First-principles data

We ran MACE-MPA-0 (machine-learned potential) on LiMgPtSb [F-43m] and found that its volume of the unit cell (16 atoms) is 279.5 Å³.
We ran SevenNet-l3i5 (machine-learned potential) on NbPt [P4/nmm] and found that its volume of the unit cell (Z = 2) is 67.96 Å³.
We ran SevenNet-0 (machine-learned potential) on cinnabar mercury telluride [P3121] and found that its volume of the unit cell is 198.9 Å³ and its number of atoms in the cell is 6.
When cubic cadmium telluride is calculated with DFT-HSE06, the volume of the unit cell is 284.0 Å³, the number of atoms in the cell is 8 and the volume per atom is 35.50 Å³.
When Cs5AuO2Te [P4/mmm] is calculated with DFT-r2SCAN, the volume of the unit cell is 353.6 Å³ and the number of atoms in the cell is 9.
We ran DFT-r2SCAN on MgVPd6 [P4/mmm] and found that its volume of the unit cell is 118.5 Å³ and its number of atoms in the cell is 8.
We ran vdW-DF-cx on PdIr2Si2 [P-3m1] and found that its volume of the unit cell is 72.84 Å³ and its number of formula units Z is 1.
When Ti3NiAl2C [Fd-3m] is calculated with DFT-PBE, the volume of the unit cell (112 atoms) is 1503 Å³.
We ran DFT-r2SCAN on Ca2CoGa3 [P63/mmc] and found that its volume of the unit cell is 224.6 Å³ and its number of formula units Z is 2.
We ran DFT-r2SCAN on Hf4GaAlN2 [P-6m2] and found that its volume of the unit cell is 124.0 Å³, its number of atoms in the cell is 8 and its volume per atom is 15.50 Å³.
We ran DFT-PBEsol on ThCr2Si2-type SrCo2Si2 and found that its volume of the unit cell (Z = 2) is 159.1 Å³.
When SnBiO2Br [I4mm] is calculated with rev-vdW-DF2, the volume of the unit cell is 201.0 Å³ and the number of formula units Z is 2.